Q: What does PBEsol give for Sr2LaFe3O9 (P-3m1) (remark: other calculations of this phase find no net moment)?
A: The total spin moment is 9.63 μB per formula unit.

Q: What does r²SCAN give for eta-Mo₄O₁₁?
A: The total spin moment is 0.00 μB per formula unit.

Q: What does r²SCAN give for Mg₂BN₂F (Imm2)?
A: The total spin moment is 0.00 μB per formula unit.

Task: estimate the PBE result for VSnPtSe6 (P3m1) (remark: another spin order may be lower).
Answer: total spin moment 1.27 μB per formula unit

Q: What does r²SCAN give for HfPt₄Al (P4/mmm)?
A: The total spin moment is 0.00 μB per formula unit.

Q: What does PBE give for NiIrB (Fdd2)?
A: The total spin moment is 0.00 μB per formula unit.

Task: estimate the r²SCAN result for Nb2VGeB4 (P-6m2).
Answer: total spin moment 0.00 μB per formula unit

Q: What does r2SCAN+rVV10 give for Sc₂PCl₂ (P-3m1)?
A: The total spin moment is 0.00 μB per formula unit.

Q: What does r²SCAN give for NaDyPbSn (P4mm) (remark: 4f moments left out)?
A: The total spin moment is 0.00 μB per formula unit.

Task: estimate the r²SCAN result for Y₂GeAs (Cmcm).
Answer: total spin moment 0.00 μB per formula unit

Task: estimate the r²SCAN result for YCoSi₂ (Cmcm).
Answer: total spin moment 0.00 μB per formula unit

Q: What does r2SCAN+rVV10 give for Li₂MgB₂ (R-3m)?
A: The total spin moment is 0.00 μB per formula unit.

Task: estimate the r²SCAN result for CrRh₃S₄ (P-43m).
Answer: total spin moment 0.00 μB per formula unit

Task: estimate the r²SCAN result for Mo₃AlB₈ (P6/mmm).
Answer: total spin moment 0.00 μB per formula unit

Q: What does r²SCAN give for Hf3Ti (P63/mmc)?
A: The total spin moment is 0.00 μB per formula unit.

Task: estimate the HSE06+D3 result for AgBi4Te7 (P-3m1).
Answer: total spin moment 0.00 μB per formula unit

Task: estimate the r2SCAN+rVV10 result for MgCdBe₂Te₄ (I-4).
Answer: total spin moment 0.00 μB per formula unit

Q: What does PBEsol give for RbLiMn₃O₆ (C2) (remark: another spin order may be lower)?
A: The total spin moment is 4.97 μB per formula unit.

Task: estimate the r²SCAN result for MnFe₂PdNi₈ (Pmmm) (remark: another spin order may be lower).
Answer: total spin moment 15.54 μB per formula unit

Task: estimate the r2SCAN+rVV10 result for BiCuOS (P4/nmm).
Answer: total spin moment 0.00 μB per formula unit

Q: What does r²SCAN give for Cu₄GeO₈ (F-43m)?
A: The total spin moment is 0.00 μB per formula unit.

Task: estimate the r²SCAN result for HfMnRh2 (Fm-3m).
Answer: total spin moment 4.85 μB per formula unit

Q: What does r²SCAN give for SrPdO(AsO4) (C2/c)?
A: The total spin moment is 0.00 μB per formula unit.

Q: What does HSE06 give for fct FePt?
A: The total spin moment is 3.76 μB per formula unit.

Q: What does r²SCAN give for fluorite-type BaF₂?
A: The total spin moment is 0.00 μB per formula unit.

Q: What does r²SCAN give for Mn₅CuGe₂ (Amm2) (remark: another spin order may be lower)?
A: The total spin moment is 18.24 μB per formula unit.

Q: What does r2SCAN+rVV10 give for β-HgO₂?
A: The total spin moment is 0.00 μB per formula unit.

Q: What does r²SCAN give for Cu₂CdSiTe₄ (Pmn2₁)?
A: The total spin moment is 0.00 μB per formula unit.

Q: What does r2SCAN+rVV10 give for Sc₃Cu₄Si₄ (Immm)?
A: The total spin moment is 0.00 μB per formula unit.

Q: What does r²SCAN give for K₂HfTe₃ (C2/m)?
A: The total spin moment is 0.00 μB per formula unit.

Q: What does r²SCAN give for MgCdZnO₃ (P3m1)?
A: The total spin moment is 0.00 μB per formula unit.

Task: estimate the r²SCAN result for LaNi4Al (Cmmm).
Answer: total spin moment 0.00 μB per formula unit